At the r²SCAN+U level, rhombohedral W2(PO4)3 in No. 148 shows a net magnetic moment of 0.00 μB/formula unit.
According to r²SCAN+rVV10, NaYCl4 in P-1 has a net magnetic moment of 0.00 μB/formula unit.